formula	space group	method	remark	computed band gap [eV]
Pd₂Y₅Te	No. 140	DFT-r2SCAN	-	0.00
Na₃ErP₂O₈	No. 12	DFT-r2SCAN	4f levels left out	5.58